First-principles data

WIr2Al (P4/mmm, #123) was studied in r²SCAN, where its unit cell volume (Z = 1) equals 56.55 Å³.

ScVO4 (P2/c, #13) was studied in HSE, where its unit cell volume (12 atoms) equals 122.4 Å³.